Computed values

Compound, Symmetry, Case, Theory, Remark, Result
gamma-Li2BeSiO4, -, -, DFT-r2SCAN, -, computed VBM–CBM gap 6.58 eV
NiSe3O9, Cc, -, r2SCAN+U shifted to the HSE06 gap, -, long-wavelength refractive index 1.86; high-frequency dielectric constant 3.48; refractive index at 589 nm 1.91; optical anisotropy Δn in the long-wavelength limit 0.018; Δn(589 nm) 0.022; νd 25
(001)-oriented Ag2Ga2Te3S surface, C2, "top layer half a plane of Te, then Ag, from the bulk band edges", DFT-HSE06, -, conduction band minimum below the vacuum level 4.59 eV
platinum zinc antimonide (Pt12ZnSb3), P4/mmm, -, DFT-r2SCAN, -, computed VBM–CBM gap 0.00 eV
Nb-Ir-Pb compound NbIrPb, F-43m, -, DFT-r2SCAN, -, average electron effective mass 0.26 mₑ
Ta2GaC (0001) [P6_3/mmc] with a VH2 (111) [Fm-3m] overlayer, -, -, r2SCAN+rVV10, -, work of separation per unit area 4.99 J/m^2; shortest interatomic distance across the interface 1.90 angstrom; ΔΦ (VH2 relative to Ta2GaC) -0.75 eV
Hf-Fe-Rh compound Hf4FeRh3, P4/mmm, -, DFT-r2SCAN, -, average Bader charge of Hf 1.51 e; average Bader charge of Fe -1.22 e; average Bader charge of Rh -1.61 e
"I-42d CdGeAs2(101) on I-42d CuInSe2(101), fit 2", -, -, r2SCAN+rVV10 with HSE06 band edges, this method missed its lab check, valence-band edge of CdGeAs2 above that of CuInSe2 0.68 eV; conduction-band edge of CdGeAs2 above that of CuInSe2 0.39 eV